{"compound": "BaIn2Se4", "space_group": "Fddd", "method": "r²SCAN+rVV10", "energy separation between the two highest valence bands [eV]": 0.00}
{"compound": "USr3N4", "space_group": "P2/c", "method": "r2SCAN", "energy separation between the two highest valence bands [eV]": 0.00}
{"compound": "C9H18N2O3S", "space_group": "P2_1", "method": "r²SCAN+rVV10", "energy separation between the two highest valence bands [eV]": 0.00}
{"compound": "PdAg2P2O7", "space_group": "C2/c", "method": "r2SCAN", "energy separation between the two highest valence bands [eV]": 0.13}
{"compound": "Ag2RbPSe4", "space_group": "I-42m", "method": "r²SCAN+rVV10", "energy separation between the two highest valence bands [eV]": 0.93}
{"compound": "C9H7ClO2", "space_group": "P2_1/c", "method": "r²SCAN+rVV10", "energy separation between the two highest valence bands [eV]": 0.00}
{"compound": "CaAg2GeS4", "space_group": "I-42m", "method": "r2SCAN", "energy separation between the two highest valence bands [eV]": 1.86}
{"compound": "Ca3In2O6", "space_group": "Pmc21", "method": "r2SCAN", "energy separation between the two highest valence bands [eV]": 0.00}
{"compound": "Pa2MgCeO8", "space_group": "I-4m2", "method": "r2SCAN", "energy separation between the two highest valence bands [eV]": 0.12}
{"compound": "SnSc3Cs3S8", "space_group": "R-3m", "method": "r²SCAN+rVV10", "energy separation between the two highest valence bands [eV]": 0.00}
{"compound": "Ga2PbCl2F6", "space_group": "P-3m1", "method": "r²SCAN+rVV10", "energy separation between the two highest valence bands [eV]": 0.00}
{"compound": "chalcopyrite BeSiN2", "method": "r2SCAN", "energy separation between the two highest valence bands [eV]": 0.00}
{"compound": "K3SbS3", "space_group": "P2_13", "method": "r²SCAN+rVV10", "energy separation between the two highest valence bands [eV]": 0.00}
{"compound": "Li2SeBr6", "space_group": "P-31m", "method": "r²SCAN+rVV10", "energy separation between the two highest valence bands [eV]": 0.00}
{"compound": "K3AsS4", "space_group": "Pnma", "method": "r²SCAN+rVV10", "energy separation between the two highest valence bands [eV]": 0.02}
{"compound": "MgPbRb2F6", "space_group": "Fm-3m", "method": "r2SCAN", "energy separation between the two highest valence bands [eV]": 1.58}
{"compound": "NH4CH2NS2", "space_group": "Cc", "method": "r²SCAN+rVV10", "energy separation between the two highest valence bands [eV]": 0.00}
{"compound": "Lu2SrO4", "space_group": "Cmcm", "method": "r2SCAN", "energy separation between the two highest valence bands [eV]": 0.10}
{"compound": "MgMoO4·H2O", "space_group": "P-1", "method": "r2SCAN", "energy separation between the two highest valence bands [eV]": 0.00}
{"compound": "Cs2OSeCl4", "space_group": "Cmcm", "method": "r²SCAN+rVV10", "energy separation between the two highest valence bands [eV]": 0.00}
{"compound": "SrRh2O4", "space_group": "Pnma", "method": "r2SCAN", "energy separation between the two highest valence bands [eV]": 0.00}
{"compound": "Cu3P4S3I3", "space_group": "Pnma", "method": "r²SCAN+rVV10", "energy separation between the two highest valence bands [eV]": 0.04}
{"compound": "ZnAg2Ba2O2Se2", "space_group": "I4/mmm", "method": "r2SCAN", "energy separation between the two highest valence bands [eV]": 0.00}
{"compound": "Nd2O2Te", "space_group": "I4/mmm", "method": "r2SCAN", "energy separation between the two highest valence bands [eV]": 0.91}